Calculated properties

HfSTe (P-6m2); PBE+D3(BJ); cell volume V (6 atoms): 147.3 Å³; volume per atom: 24.54 Å³
WNbTe4 (P-6m2); rev-vdW-DF2; conventional cell volume: 156.0 Å³; number of formula units Z: 1
BaGa2Te4 (Cccm); DFT-HSE06; unit cell volume: 1007 Å³; number of formula units Z: 4; volume per atom: 35.96 Å³
Li5Ba2Cu4 (R3m); DFT-r2SCAN; unit cell volume (hexagonal axes): 826.6 Å³; number of formula units Z: 3
Li2CdSiSe4 (Pnma); DFT-r2SCAN; unit-cell volume (32 atoms): 794.2 Å³
CdGaSbO5 (C2/c); DFT-r2SCAN; volume of the unit cell: 400.3 Å³; number of atoms in the cell: 32
SrTiIrGa (F-43m); vdW-DF3-opt1; unit-cell volume (16 atoms): 282.1 Å³
RhCoP (F-43m); DFT-HSE06; unit cell volume (12 atoms): 148.3 Å³
ZrReS2Te2 (P3m1); rVV10; cell volume (6 atoms): 147.3 Å³
FeSb3 (Im-3); DFT-r2SCAN; unit cell volume (32 atoms): 778.6 Å³
In3I2Br (P-6m2); DFT-PBE; cell volume V: 248.8 Å³; number of atoms in the cell: 6
TaWCr2P4 (Amm2); AM05; unit cell volume (Z = 2): 213.3 Å³; volume per atom: 13.33 Å³
Ca3Mo9P4 (P63/mmc); DFT-r2SCAN; cell volume (Z = 2): 593.0 Å³
Cs2NbO3F (I4mm); DFT-r2SCAN; cell volume V (Z = 2): 259.5 Å³
Pb3SnPo4 (Pm-3m); DFT-r2SCAN; cell volume (8 atoms): 291.6 Å³; volume per atom: 36.45 Å³
Au7Sn (Fm-3m); LAK; volume of the conventional unit cell (32 atoms): 637.3 Å³